DFT results

| formula | symmetry | theory | volume-normalized absorption cross section of a small nanosphere in water (400–700 nm) [μm²/μm³] | volume-normalized absorption cross section of a small nanosphere in water (700–1350 nm) [μm²/μm³] |
|---|---|---|---|---|
| BaNi$_{2}$Rh | R-3m, #166 | r2SCAN | 16 | 2.8 |
| Al$_{5}$Au$_{2}$Y | Immm, #71 | r2SCAN | 9.4 | 3.8 |
| Al$_{3}$Ca$_{3}$Ge$_{2}$Ir | P-62m, #189 | r2SCAN | 16 | 5.7 |
| BaGa$_{2}$InRu | P4/mmm, #123 | r2SCAN | 10 | 3.7 |
| Pd$_{4}$SnZr | Cmmm, #65 | r2SCAN | 12 | 7.9 |
| BiMg$_{2}$Pd | Pmma, #51 | r2SCAN | 20 | 3.7 |
| Ba$_{2}$Bi$_{4}$PdPt | Amm2, #38 | r2SCAN+rVV10 | 20 | 7.4 |
| As$_{4}$PSe$_{3}$Y$_{8}$ | R-3m, #166 | r2SCAN | 8.5 | 21 |
| IrRhVZn | F-43m, #216 | r2SCAN | 7.2 | 3.0 |
| Zr2NbGa | P4/mmm | r2SCAN | 12 | 5.5 |
| Ti4WRu5 | P4/mmm | r2SCAN | 6.6 | 3.4 |
| Au$_{4}$LaZn$_{6}$ | P-6m2, #187 | r2SCAN | 21 | 3.0 |
| CaCu5-type Ir$_{5}$Th | - | r2SCAN | 13 | 2.7 |
| InIrNiZn | F-43m, #216 | r2SCAN | 21 | 6.6 |
| MoPd2Au | R3m | r2SCAN | 13 | 3.9 |
| AsCuPd$_{6}$ | I4/mmm, #139 | r2SCAN | 18 | 4.9 |
| IrScSi$_{2}$ | Pnma, #62 | r2SCAN | 8.5 | 3.7 |
| BaAg2SnGe | P4/nmm | r2SCAN | 23 | 8.1 |
| RhVZn | P4/nmm, #129 | r2SCAN | 9.0 | 2.8 |
| YIrSn | Pnma | r2SCAN | 16 | 7.6 |
| Hf3Ni | Pm-3n | r2SCAN | 14 | 4.3 |
| AsNiSb | P2/m, #10 | r2SCAN | 10 | 4.1 |
| AlHf$_{6}$Zn$_{5}$ | Immm, #71 | r2SCAN | 12 | 3.8 |
| Hf$_{2}$PdSb | P2$_{1}$/m, #11 | r2SCAN | 13 | 7.4 |